With DFT (r2SCAN), we obtain for recoil-free γ-ray resonance absorption by ruthenium-99 in B₂RuW₂ [Pnnm, no. 58] an isomer shift against Ru metal (Ru) of -0.20 mm/s, a quadrupole coupling (Ru) of 0.53 mm/s, a field gradient Vzz (Ru) of 6.90 ×10²¹ V/m² and a field gradient's asymmetry (Ru) of 0.44.
With DFT (r2SCAN), we obtain for recoil-free γ-ray resonance absorption by ruthenium-99 in Cl₂F₄K₂Ru [C2/m, no. 12] an isomer shift against Ru metal (Ru) of -0.30 mm/s, a quadrupole coupling (Ru) of 1.64 mm/s, a field gradient Vzz (Ru) of 21.2 ×10²¹ V/m² and a field gradient's asymmetry (Ru) of 0.34.